DFT results

1. SnPt₃S₈ (tin platinum sulfide), neutral antisite Pt on the S sublattice (site 1 of 4) in a sheet, 36-atom cell, from the pure elements: PET-MAD-S 1.6 (machine-learned potential) defect formation energy 2.43 eV
2. NiRhCu6 in Amm2: r2SCAN mean Bader charge (Ni) -0.01 e, mean Bader charge (Rh) -0.40 e, mean Bader charge (Cu) 0.07 e
3. Ge2Si7C in R3m: HSE06 density of states within about 0.4 eV of the Fermi level 0.027 states/eV per atom
4. As1 Ca2 O1 Sb1 Sr2 in I4mm: r2SCAN+rVV10 bulk modulus 54 GPa
5. Br1 F4 Pu2 in R3̄m: r2SCAN computed whole band gap of the insulating spin 6.06 eV
6. N2 Se2 Sr5 in C2/m: MACE-MPA-0 (machine-learned potential) volume 27.2 Å³ per atom
7. AlB2-type VB₂ in P6/mmm, 2p core orbital of vanadium, reference: vanadium, in space group 229: r2SCAN binding energy from the Fermi level 513.28 eV, binding energy shift 1.18 eV, initial state part of the shift 1.26 eV, screening part of the shift -0.07 eV
8. intermetallic MnFe₇ in I4/mmm: r2SCAN net moment 2.79 μB per atom
9. MnNi5Zn6 in Immm: r2SCAN bulk modulus 153 GPa
10. amorphous Ge48Sb14Te38: r2SCAN+rVV10 (remark: a learned potential made the glass) density 5.564 g/cm³, Young's modulus 34.390 GPa, mean coordination 3.143, mean bond length 2.667 Å, formation energy 0.093 eV/atom
11. La₆WO₁₂ (lanthanum tungsten oxide) in R3̄, (0001)-oriented surface, terminated by 3 O over 3 O and 3 La: r2SCAN surface energy 0.70 J/m²
12. CaHfS₃ (calcium hafnium sulfide) in Pnma: r2SCAN static permittivity 33.6
13. glassy InGaZnO4, Ce dopant on an In site (Ce_{In}): HSE06 (remark: this method missed its lab check; a learned potential made the glass; often inside a band) standard deviation over sites of the vertical level above valence band (charge +1 to 0) 0.13 eV
14. baddeleyite-type HfO₂, substitutional P impurity at the O site, site 4e at 0.43 0.17 0.66: r2SCAN with HSE06 band edges (remark: further charges may be stable) transition level above valence band (+3/+1) 2.75 eV, transition level below conduction band (+3/+1) 2.94 eV, transition level above valence band (+1/-1) 3.36 eV, transition level below conduction band (+1/-1) 2.33 eV
15. In2Ga4O9 in P-3c1: r2SCAN shear modulus 84.1 GPa, Young's modulus 223 GPa, Poisson ratio 0.32, density 6.80 g/cm³, hydrostatic bulk modulus 209 GPa, universal anisotropy index 0.42
16. RhTi₂Se₆ (rhodium titanium selenide) in C2/m: r2SCAN+rVV10 permittivity at 633 nm (ε1) 11, permittivity at 633 nm (ε2) 10